Calculated properties

## monoclinic ZrSrGe₂O₇ (space group P2₁/c)
r2SCAN+rVV10 results
formation energy: -2.71 eV per atom

## tetragonal Ga₄FeCuO₈ (space group I4̄m2)
r2SCAN+U results
density: 5.99 g/cm³
energy above competing phases: 63 meV/atom
states at Fermi level: 0.37 per eV per atom

## monoclinic CrScAc₂O₆ (space group P2₁/c)
r2SCAN+U results
electron mass (normal to the ab plane): 0.72 m_e
electron mass (along b): 1.9 m_e
electron mass (along a): 1.9 m_e

## tetragonal Ga₂Ag₄Sr (space group P4₂/mnm)
r²SCAN results
unscreened plasma energy of free electrons: 4.96 eV
least unscreened plasma energy over polarisations: 4.81 eV
lowest plasmon: 8.82 eV
plasmonic quality −ε1/ε2 at 633 nm: 0.65
sunlight absorbed by an opaque piece: 31 %
daylight through a 10 nm film: 28 %

## BeSiSb2 (space group I-42d), electrons
HSE06 + SOC results
Seebeck coefficient at 900 K (doping 1e+18 per cm³): -334 μV/K
Seebeck coefficient at 900 K (doping 1e+19 per cm³): -398 μV/K
Seebeck coefficient at 900 K (doping 1e+20 per cm³): -222 μV/K
Seebeck coefficient at 900 K (doping 1e+21 per cm³): -104 μV/K

## orthorhombic GeAsSe (space group Pnna), Br substitutional on Se, at the allowed chemical potentials that minimize its formation energy
r2SCAN+rVV10 with HSE06 band edges results
remark: further charges may be stable
formation energy with Fermi level in mid gap: 1.14 eV

## monoclinic Sb₄O₅Cl₂ (space group P2₁/c), valence-band holes
HSE06 + SOC results
highest power factor over relaxation time (with a coefficient of at least 100 microvolt per K, 300 K): 3.1 ×10¹⁰ W/(m K² s)

## orthorhombic Pd₃Sr₄Ge (space group Pmm2)
r²SCAN results
volume: 28.4 Å³ per atom

## hexagonal InCoHf (space group P6̄2m)
r²SCAN results
states at the Fermi level per eV per atom of its element (Hf 5d): 0.73
states at the Fermi level per eV per atom of its element (Co 3d): 0.78
states at the Fermi level per eV per atom of its element (In 5s): 0.016
states at the Fermi level per eV per atom of its element (In 5p): 0.41

## orthorhombic Al₂FeY (space group Cmcm)
HSE results
calculated band gap: 0.00 eV

## orthorhombic Si₂ON₂ (space group Cmc2₁), F substitutional on O, at the allowed chemical potentials that minimize its formation energy
r2SCAN with HSE06 band edges results
remark: further charges may be stable
formation energy with Fermi level in mid gap: 1.58 eV

## tetragonal Pd₃NbTi₄ (space group P4/mmm)
r²SCAN results
field gradient Vzz (Nb): 7.82 ×10²¹ V/m²
field gradient's asymmetry (Nb): 0.00
quadrupole coupling size (Nb): 60.5 MHz
highest NQR line (Nb): 10.1 MHz

## cubic AlCa₃O (space group Pm3̄m), (100) facet
r²SCAN results
surface energy: 0.78 J/m²

## tetragonal Cu₂UGe₂ (space group I4/mmm)
r²SCAN results
plasma frequency: 2.62 eV
rms Fermi velocity: 3.41 ×10⁵ m/s
resistivity times mean free path: 26.5 ×10⁻¹⁶ Ω m²
lowest plasma frequency: 2.45 eV
highest plasma frequency: 2.92 eV
resistivity times mean free path along best axis: 20.8 ×10⁻¹⁶ Ω m²

## hexagonal SnIr₂Mg₄Ge (space group P6̄m2)
r²SCAN results
reflectance (450 nm): 44 %
reflectance (550 nm): 49 %
reflectance (633 nm): 52 %
reflectance (650 nm): 52 %

## monoclinic C₁₄H₁₂N₂O₃ (space group Cc)
r2SCAN+rVV10 shifted to the HSE06 gap results
refractive index at 589 nm (at 21° from a): 1.58
refractive index at 589 nm (along b): 2.03
refractive index at 589 nm (at 23° from c): 2.99

## rhombohedral Al4C3 (space group R-3m), C vacancy, site 6c at 0 0 0.22
DD-RSH-CAM results
remark: further charges may be stable
transition level above valence band (+2/+1): 1.64 eV
transition level below conduction band (+2/+1): 0.68 eV
transition level above valence band (+1/0): 1.92 eV
transition level below conduction band (+1/0): 0.40 eV

## tetragonal CuPtPdNi (space group P4mm)
r²SCAN results
magnetisation: 0.34 T
spin polarisation at Fermi level: -59 %

## orthorhombic Mn₃BN (space group Cmcm), double counting: fixed, bands: pbesol, kelvin: 600
PBEsol+DMFT at 600 K with a fixed double counting, paramagnetic results
paramagnet's gap by DMFT: 0.0 eV
lasting local moment by DMFT: 2.43 μB
largest instantaneous local moment along one axis by DMFT: 2.95 μB

## orthorhombic WO₈P₂ (space group Pnma), valence-band holes
HSE06 + SOC results
remark: The holes are so heavy that they may hop rather than move in bands, which the calculation assumes
Seebeck coefficient at 600 K (doping 1e+18 per cm³): 762 μV/K
Seebeck coefficient at 600 K (doping 1e+19 per cm³): 564 μV/K
Seebeck coefficient at 600 K (doping 1e+20 per cm³): 366 μV/K
Seebeck coefficient at 600 K (doping 1e+21 per cm³): 169 μV/K

## orthorhombic Gd₂CaO₄ (space group Pnma)
r²SCAN results
bulk modulus: 97 GPa

## rhombohedral MgSiF₆ (space group R3̄)
r²SCAN results
isochoric specific heat at 298 K: 0.878 J/(g K)

## tetragonal Ru₂FeTa₃ (space group P4/mmm)
r²SCAN results
calculated band gap with spin-orbit coupling: 0.00 eV

## tetragonal RuCoSrAs₂ (space group I4̄m2)
r²SCAN results
mean interband ε2 from 800 to 2500 nm: 20

## tetragonal PbMg₂SiP₄ (space group I4̄)
TASK results
hole mass (harmonic mean over directions): 0.416 m_e

## hexagonal SnPt₂Y (space group P6₃/mmc)
r²SCAN results
formation energy: -1.08 eV per atom

## film of tetragonal Ta₂Ni(110) on cubic LiGa(111)
r2SCAN+rVV10 results
work of separation: 3.22 J/m²
shortest distance across: 2.63 Å
contact potential: 0.81 eV

## orthorhombic YScO₃(100) contacted by monoclinic Ni₃Sn₄(100)
r2SCAN+rVV10 with HSE06 band edges results
remark: this method failed a lab check: a barrier's change between two metals on one substrate
electron barrier: 2.65 eV
hole barrier: 3.65 eV

## tetragonal Al₈Mg (space group I4/mmm)
r²SCAN results
colour CIELAB (L*): 96
colour CIELAB (a*): 0.00
colour CIELAB (b*): 0.00
colour CIELAB (C*): 1

## triclinic C₁₂H₁₂Dy₂N₂O₁₆ (space group P1̄), (100) facet, terminated by H (out of CH) over H (out of HN), H, half a layer of O, N (out of HN), C, C, CHO (out of CH₂O) and 2 O, from the bulk band edges
r2SCAN+rVV10 results
remark: 4f levels left out
surface electron affinity: 2.24 eV

## rhombohedral MgTeO₃ (space group R3̄)
HSE results
calculated least direct gap: 4.82 eV
calculated band gap with spin-orbit coupling: 4.70 eV

## CaNi4Ag (space group F-43m)
r²SCAN results
Curie temperature: 235 K
mean field temperature: 350 K
Curie Weiss temperature: 350 K
magnon bandwidth: 600 meV